DFT results

formula  symmetry  case  theory  remark  avg. NN distance at the Ba site (3 neighbors) [Å]
CdPbBaO₂Cl₂  Cm  on the lattice of SrPbCdO2Cl2  r²SCAN  doubtful: two programs disagree under PBEsol  2.556